monoclinic BaBiO₃ (C2/m) / PBE+D4 / volume of the unit cell (Z = 4): 343.7 Å³